DFT results

Task: estimate the HSE06 result for ZnO in P63mc.
Answer: volume of the conventional unit cell (8 atoms) 95.49 Å³ and volume per atom 11.94 Å³

Task: estimate the r²SCAN result for CsTi2OTe2 in P4/mmm.
Answer: volume of the conventional unit cell (6 atoms) 154.6 Å³

Q: What does PBE give for V5CrRu10B4 in P4/m?
A: The volume of the conventional unit cell is 244.2 Å³ and the number of formula units Z is 1.

Q: What does PET-OMat-S (machine-learned potential) give for Nb3Ru4Zn in R-3m?
A: The volume of the conventional unit cell (hexagonal axes, Z = 3) is 372.4 Å³.